First-principles data

Within DFT (r2SCAN), the cobalt nickel zinc carbide Co2NiZnC (P4/mmm, tetragonal) is found to have a magnetic moment of 0.00 μB/atom. Within HSE12s, Pu4SbP3 (Pm-3m) is found to have a magnetic moment of 2.48 μB/atom. the calcium yttrium iron arsenide Ca2YFe6As6 (I4/mmm, tetragonal) was studied in DFT (r2SCAN), where its magnetic moment equals 0.00 μB/atom. A (0001) film of Fe2Co3 (about 8 Å thick ({111} on the underlying cubic axes), with Pd for the outermost Co) was studied in DFT (LDA), where its magnetic moment equals 1.82 μB/atom.